Simulation summary

We ran r2SCAN meta-GGA on half-Heusler NbCoSn and found that its unit cell volume (12 atoms) is 208.5 Å³ and its volume per atom is 17.37 Å³.
We ran GFN1-xTB (tight binding) on InGa5Al2P6Sb2 (Fmm2, #42) and found that its unit cell volume is 1517 Å³ and its number of formula units Z is 4.
We ran PET-OMat-S+D3(BJ) (machine-learned potential) on the rubidium calcium magnesium antimonide Rb2CaMgSb2 (P-4m2, #115) and found that its unit cell volume is 216.2 Å³ and its number of formula units Z is 1.
We ran r²SCAN+rVV10 on the rubidium thallium indium bromide Rb2TlInBr4 (P2/m, #10) and found that its unit cell volume (8 atoms) is 303.6 Å³.
We ran DFT (PBE) on the scandium tantalum oxide ScTaO4 (Pc, #7) and found that its unit cell volume (12 atoms) is 133.9 Å³ and its volume per atom is 11.16 Å³.
We ran r²SCAN+rVV10 on In3GaAs4 (P-43m) and found that its unit cell volume is 229.7 Å³ and its number of formula units Z is 1.
When intermetallic CoNi2In3 (P4/mmm, #123) is calculated with r2SCAN meta-GGA, the unit cell volume (6 atoms) is 91.20 Å³ and the volume per atom is 15.20 Å³.
When the barium indium oxide Ba2In2O5 (I-42m, #121) is calculated with MACE-MPA-0 (machine-learned potential), the unit cell volume is 328.0 Å³ and the number of formula units Z is 2.
When the strontium telluride Sr2Te3 (P-1, #2) is calculated with r²SCAN+D3(BJ), the unit cell volume is 186.0 Å³ and the number of atoms in the cell is 5.
When TiRuV4W2O20 (Pm) is calculated with DFT (PBE), the unit cell volume (28 atoms) is 445.4 Å³.
We ran GFN1-xTB (tight binding) on the indium aluminum phosphide InAl3P4 (Amm2, #38) and found that its unit cell volume is 363.4 Å³, its number of formula units Z is 2 and its volume per atom is 22.71 Å³.
We ran r2SCAN meta-GGA on the calcium antimonide Ca5Sb (P63/mmc, #194) and found that its unit cell volume (12 atoms) is 536.9 Å³ and its volume per atom is 44.74 Å³.
We ran r²SCAN+SOC on Hf4TaNb3N4 (I4mm) and found that its unit cell volume is 337.5 Å³ and its number of formula units Z is 2.
When LiTl2V3F12 (R-3m) is calculated with r²SCAN+U, the unit cell volume (hexagonal axes, 54 atoms) is 820.3 Å³ and the volume per atom is 15.19 Å³.
We ran r2SCAN meta-GGA on the strontium copper indium oxide Sr2Cu3InO7 (Pmmm, #47) and found that its unit cell volume (13 atoms) is 158.2 Å³ and its volume per atom is 12.17 Å³.
When intermetallic La2Cu2ZnSn (Pc, #7) is calculated with r2SCAN meta-GGA, the unit cell volume (Z = 2) is 277.3 Å³.
When the copper telluride CuTe2 (P-3m1, #164) is calculated with r²SCAN+rVV10, the unit cell volume (3 atoms) is 69.75 Å³ and the volume per atom is 23.25 Å³.
When intermetallic FePt2Au (P4/mmm, #123) is calculated with EAM (force field) (remark: not the ground state), the unit cell volume (Z = 1) is 57.49 Å³ and the volume per atom is 14.37 Å³.
When the yttrium copper silicide YCuSi (P4/nmm, #129) is calculated with PET-OMat-S (machine-learned potential), the unit cell volume (Z = 2) is 110.4 Å³.
We ran r2SCAN meta-GGA on the cesium sodium tin fluoride CsNaSnF6 (P312, #149) and found that its unit cell volume is 184.7 Å³ and its number of atoms in the cell is 9.
When SiGe2C (P-4m2, #115) is calculated with PET-MAD-S 1.6 (machine-learned potential), the unit cell volume is 65.37 Å³ and the number of atoms in the cell is 4.
When intermetallic Sr4Pt5 (Cmce, #64) is calculated with r2SCAN meta-GGA, the unit cell volume (Z = 4) is 900.4 Å³.
We ran r2SCAN meta-GGA on intermetallic CaMgAuIn (Cmc21, #36) and found that its unit cell volume (16 atoms) is 374.7 Å³ and its volume per atom is 23.42 Å³.
When intermetallic In3Sn (Pmmn, #59) is calculated with MACE-MPA-0 (machine-learned potential), the unit cell volume is 219.9 Å³ and the number of atoms in the cell is 8.
When intermetallic FeIn5 (I4/mcm, #140) is calculated with HSE12 (remark: doubtful), the unit cell volume is 577.3 Å³ and the number of formula units Z is 4.
We ran revTPSS on CaIrRuSi2 (I-4m2) and found that its unit cell volume (Z = 2) is 165.6 Å³ and its volume per atom is 16.56 Å³.
When intermetallic Cu3Ga (Fm-3m, #225) is calculated with LAK, the unit cell volume (16 atoms) is 205.4 Å³.
We ran r²SCAN+rVV10 on chalcopyrite CuInSe2 and found that its unit cell volume (16 atoms) is 387.2 Å³.
When rock-salt HgTe (Fm-3m) is calculated with PBEsol+SOC, the unit cell volume is 215.2 Å³ and the number of formula units Z is 4.
When Y2FeCo3 (P63/mmc) is calculated with DFT (PBEsol), the unit cell volume (Z = 2) is 178.4 Å³ and the volume per atom is 14.87 Å³.
When intermetallic ZrAgIn2 (P4/mmm, #123) is calculated with DFT (PBEsol), the unit cell volume is 80.66 Å³, the number of atoms in the cell is 4 and the volume per atom is 20.17 Å³.
When intermetallic Ta5Al2Sn (Fmmm, #69) is calculated with r2SCAN meta-GGA, the unit cell volume (64 atoms) is 1125 Å³.